Ga2GeNa2O6 (C2/m), point defect Mg_Ga by r2SCAN with HSE06 band edges (remark: further charges may be stable) => number of unpaired electrons per defect of charge 0 1, number of unpaired electrons per defect of charge -1 0.00
C10H12N2NiO6S2 (P-1) by r2SCAN+rVV10 => site-projected magnetic moment of N 0.04 μB, site-projected magnetic moment of Ni 1.67 μB
AsC2Se3Y6 (C2/m) by r2SCAN => Y-4d N(E_F) per eV per Y atom 0.30, C-2p N(E_F) per eV per C atom 0.045, As-4s N(E_F) per eV per As atom 0.001, As-4p N(E_F) per eV per As atom 0.055, Se-4p N(E_F) per eV per Se atom 0.037
half-Heusler BiRhZr by r2SCAN => NLO coefficient d_powder 174 pm/V, maximum SHG coefficient d for parallel pump and harmonic polarizations 238 pm/V, RI 4.161, nonlinear optical Miller delta δ_M 0.040 pm/V
fluorite-type platinum dialuminide, -1.2% axial strain in the [001] direction by PBEsol => minimum optical phonon frequency ω_min at the Γ point (imaginary modes negative) 238.7 cm^-1
BaCu2Si2O7 (Pnma), (001) surface, ending in 2 O over BaO2 (out of BaSi2O2), O, 2 Si (out of BaSi2O2) and 2 Cu by r2SCAN => occupied surface-state level above the bulk VBM 0.41 eV, depth of empty surface states below the conduction band minimum 0.45 eV, isotropic surface stress f (tensile positive) -0.1 N/m
S8ScZr4 (R-3m) by r2SCAN => interband imaginary permittivity ε″ at 3 eV 6.1, interband imaginary permittivity ε″ at 5 eV 6.4
GeSn3Te4 (R3m) by r2SCAN+rVV10 => average self-force constant of Sn 48 N/m, average self-force constant of Ge 55 N/m, average self-force constant of Te 62 N/m
Hg3S2Se (Cc) by r2SCAN+rVV10 => elastic tensor component C11 80.9 GPa, elastic tensor component C12 49.8 GPa, elastic tensor component C13 45.5 GPa, elastic tensor component C22 80.7 GPa, elastic tensor component C23 45.6 GPa, elastic tensor component C33 84.6 GPa
RbSc5Te8 (C2/m) by diffusion Monte Carlo on cohesion (with LDA's fixed nodes) => DMC cohesive energy 4.32 eV atom⁻¹
Y3Zn8 (Immm) by r2SCAN => interband imaginary permittivity ε″ at 0.5 eV 76, interband imaginary permittivity ε″ at 0.75 eV 33, interband imaginary permittivity ε″ at 1 eV 24, interband imaginary permittivity ε″ at 1.25 eV 22, interband imaginary permittivity ε″ at 1.5 eV 14, interband imaginary permittivity ε″ at 2 eV 7.6
MgZnSe2 (P-4m2), Mg 2p core level, reference: magnesium, in space group 194 by r2SCAN => binding energy E_B (E_VBM = 0) 49.25 eV, XPS chemical shift -0.25 eV, core-level shift excluding final-state screening -1.53 eV, core-level shift due to final-state effects 1.28 eV
CoMg2N2 (C2/m) by r2SCAN => site-averaged Co spin moment (incl. induced contributions) 2.23 μB
Ni2S2Tl (I4/mmm) by r2SCAN => V_zz(Tl) 0.16 ×10²¹ V/m², asymmetry parameter of the electric field gradient at Tl 0.00, V_zz(Ni) -2.57 ×10²¹ V/m², asymmetry parameter of the electric field gradient at Ni 0.00, Ni quadrupolar coupling magnitude 10.1 MHz, frequency of the uppermost Ni NQR line 5.03 MHz
langasite-type BNGS, at T = 600 K by r2SCAN => phononic part of the thermal conductivity for heat flow along the crystallographic a axis 1.5 W/(m·K), b-axis lattice thermal conductivity 1.5 W/(m·K), c-axis lattice thermal conductivity 1.9 W/(m·K)
BiRbS2 (R-3m) by PBEsol => minimum optical phonon frequency ω_min at the Γ point (imaginary modes negative) 53.59 cm^-1, mean κ_lat (T = 300 K) 1.859 W/(m·K), κ_ph(300 K) perpendicular to the c axis 2.046 W/(m·K), κ_ph ∥ c at 300 K 1.484 W/(m·K), mean κ_lat of the monoisotopic crystal at T = 300 K 1.862 W/(m·K)